First-principles data

[DFT-r2SCAN] intermetallic BaTi2Ir2 [I4/mmm]: magnetic moment = 0.00 μB per formula unit
[DFT-r2SCAN] MgBe3SiC3 [P21/m]: magnetic moment = 0.00 μB per formula unit
[DFT-r2SCAN] Fe5Al2Si6 [I-4]: magnetic moment = 0.00 μB per formula unit
[r2SCAN+rVV10] Ba3H2Si2O6 [Pmn21]: magnetic moment = 0.00 μB per formula unit
[r2SCAN+U] Ni2Mn3W(PO4)6 [P1]: magnetic moment = 9.0 μB per formula unit
[DFT-HSE06] sodium indium molybdenum selenide (Na2In2Mo9Se11) [C2/c]: magnetic moment = 0.00 μB per formula unit
[RPBE] W2CoSi [F-43m] (remark: another spin order may be lower): magnetic moment = 0.92 μB per formula unit
[DFT-r2SCAN] barium lead uranium oxide (BaPbUO6) [Cmcm]: magnetic moment = 0.00 μB per formula unit